Calculated properties

Mg<sub>3</sub>NiO<sub>4</sub> in Pm-3m, no. 221 / r2SCAN+U / unit-cell volume (8 atoms): 74.16 Å³ / volume per atom: 9.270 Å³
RbCaBr<sub>2</sub>I in Pmma, no. 51 / DFT (PBE) / unit-cell volume: 409.7 Å³ / number of atoms in the cell: 10
monoclinic InAlGa2P3Sb in Pm / HSE06 hybrid DFT / unit-cell volume: 189.4 Å³ / number of formula units Z: 1
barium digermanide in Cmcm, no. 63 / r2SCAN meta-GGA / unit-cell volume (12 atoms): 347.5 Å³
VCoSi in F-43m, no. 216 / DFT (PBE) / unit-cell volume (Z = 4): 159.0 Å³
TlYS<sub>2</sub> in R-3m, no. 166 / DFT (PBEsol) / unit-cell volume (hexagonal axes, 12 atoms): 300.0 Å³
YBi<sub>2</sub>Cu<sub>2</sub>O<sub>4</sub>Se<sub>2</sub> in I4/mmm, no. 139 / r2SCAN+rVV10 / unit-cell volume: 364.3 Å³ / number of formula units Z: 2 / volume per atom: 16.56 Å³
Ba<sub>2</sub>Sb in I422, no. 97 / r2SCAN meta-GGA / unit-cell volume: 1320 Å³ / number of formula units Z: 10